Formula; Space group; Theory; Remark; Result
ordered W0.5Mo0.5N; Imm2; r²SCAN; -; volume of the conventional unit cell (16 atoms) 161.5 Å³
Mn2BiI; P3m1; RPBE; -; "volume of the unit cell (Z = 1) 113.5 Å³; volume per atom 28.39 Å³"
scheelite-type strontium tungstate; -; MACE-MPA-0+D3(BJ) (machine-learned potential); -; "conventional cell volume 360.6 Å³; number of atoms in the cell 24; volume per atom 15.02 Å³"
Y4BiPdSe3; R3m; r2SCAN+rVV10; -; volume of the conventional unit cell (hexagonal axes, 27 atoms) 655.6 Å³
hafnium disulfide; Pca21; PBE; -; "unit-cell volume (12 atoms) 239.7 Å³; volume per atom 19.97 Å³"
Fe4CoNiSn6; Immm; r²SCAN; doubtful; cell volume (Z = 2) 435.5 Å³
SnHfO4; P-421m; SevenNet-0 (machine-learned potential); -; volume of the unit cell (12 atoms) 152.4 Å³
Co3IrGeSi3; R3; r2SCAN+rVV10; -; unit cell volume (hexagonal axes, Z = 3) 277.3 Å³
VCr7; I4/mmm; HISS; -; "cell volume 178.7 Å³; number of formula units Z 2"
C7H8N2O; P21; r2SCAN+rVV10; -; unit cell volume (36 atoms) 321.5 Å³
CdZnTe2; R3m; Stillinger-Weber (force field); -; "conventional cell volume (hexagonal axes) 372.2 Å³; number of formula units Z 3"
Ba4Se2STe; Pmmm; PBEsol; -; conventional cell volume (8 atoms) 287.3 Å³
Y3AlO; Pm-3m; PET-OMAD-S (machine-learned potential); -; "cell volume 102.9 Å³; number of formula units Z 1; volume per atom 20.57 Å³"
MnRu2RhGa2; C2/m; SevenNet-l3i5 (machine-learned potential); not the ground state; "unit cell volume 331.5 Å³; number of atoms in the cell 24; volume per atom 13.81 Å³"
CdZnGe2As4; I-4; optPBE-vdW; -; "conventional cell volume 405.1 Å³; number of formula units Z 2"
BAlAsSb; P3m1; PBE; -; "unit cell volume 84.26 Å³; number of formula units Z 1"
InCuO; Cmme; MACE-MPA-0 (machine-learned potential); -; "volume of the unit cell 212.0 Å³; number of atoms in the cell 12"
Rb2SnCl4; C2/m; PET-OMat-S (machine-learned potential); doubtful: it relaxed to a cell whose proportions differ from the given one's by over 8%; "conventional cell volume 479.6 Å³; number of atoms in the cell 14"
3R-molybdenum disulfide; -; r2SCAN+rVV10; -; "unit-cell volume (hexagonal axes) 162.3 Å³; number of atoms in the cell 9"
SrAu2O4; I41/a; r2SCAN+U; -; conventional cell volume (Z = 4) 393.1 Å³
TlLaBr6; R3; r²SCAN; -; volume of the unit cell (hexagonal axes, 24 atoms) 909.4 Å³
NbMoV2O8; Pmmm; SevenNet-l3i5 (machine-learned potential); -; conventional cell volume (12 atoms) 138.0 Å³
Bi2SSeTe; R3m; r2SCAN+D4; -; "unit cell volume (hexagonal axes) 452.1 Å³; number of atoms in the cell 15"
In2GaSb3; P3m1; PET-OMat-S (machine-learned potential); -; "unit cell volume 206.5 Å³; number of atoms in the cell 6"
ZrPdAuZn; F-43m; MACE-MPA-0 (machine-learned potential); -; cell volume (16 atoms) 280.1 Å³
Ba2CaPt4In3; P-4m2; r²SCAN; -; "unit cell volume 253.4 Å³; number of formula units Z 1"
PtCu; Pm-3m; SCAN; -; "volume of the unit cell 25.97 Å³; number of formula units Z 1"
Pm4Lu2O9; C2/m; r²SCAN; -; "cell volume 437.7 Å³; number of formula units Z 2"
TiRu3Al5; Imm2; r²SCAN; -; "volume of the unit cell 300.9 Å³; number of formula units Z 2"
Ba2MgF6; P-3m1; HSE06; -; "unit cell volume 130.0 Å³; number of atoms in the cell 9"
zirconium monoboride; Pnma; LDA; -; "cell volume 103.0 Å³; number of atoms in the cell 8"
MgLa2SnO6; R-3; r²SCAN; -; unit-cell volume (hexagonal axes, 30 atoms) 386.5 Å³